{"formula": "tetragonal CuAgBaAs2", "sg": "P4/nmm, #129", "xc": "PBEsol", "bulk modulus [GPa]": 77}